Calculated properties

HgCdTe2 (R3m) by r2SCAN+rVV10 shifted to the HSE06 gap -> computed excess of the optical onset over the energy gap 0.04 eV, lowest photon energy with direct absorption coefficient α_dir ≥ 10 μm⁻¹ 1.94 eV, α_dir(589 nm) 13 per μm, photovoltaic efficiency limit of a 0.5 μm film from direct optical transitions 18.0 %
Nb3SI4Cl3 (P3m1) by r2SCAN+rVV10 shifted to the HSE06 gap -> computed excess of the optical onset over the energy gap 0.04 eV, lowest photon energy with direct absorption coefficient α_dir ≥ 10 μm⁻¹ 1.77 eV, α_dir(589 nm) 6.8 per μm, photovoltaic efficiency limit of a 0.5 μm film from direct optical transitions 28.6 %